{"formula": "VWIn", "sg": "P3m1", "xc": "MACE-MPA-0 (machine-learned potential)", "E_f [eV/atom]": 0.36}